Au3Ti2 (space group P4/nmm); DFT-HSE06; net magnetic moment μ: 0.15 Bohr magnetons per atom
SnFeLaN (space group P4/nmm), ferromagnetic (110) planes stacked antiferromagnetically; DFT-r2SCAN; net magnetic moment μ: 0.00 Bohr magnetons per atom
TiInCuS3 (space group Cmcm); r2SCAN+rVV10; net magnetic moment μ: 0.00 Bohr magnetons per atom
Fe(SCN)2 (iron(II) thiocyanate) (space group C2/m); r2SCAN+rVV10; net magnetic moment μ: 0.00 Bohr magnetons per atom
La2MnPd9 (space group P4/mmm); DFT-r2SCAN (remark: the magnetic order is undecided); net magnetic moment μ: 0.00 Bohr magnetons per atom
Ir8SrO20 (space group P-421m); DFT-r2SCAN; net magnetic moment μ: 0.00 Bohr magnetons per atom
Mn2BaSbAs (space group I4mm); DFT-PBEsol (remark: not the ground state); net magnetic moment μ: 0.82 Bohr magnetons per atom
GaTi3VSe8 (space group R3m); DFT-r2SCAN; net magnetic moment μ: 0.15 Bohr magnetons per atom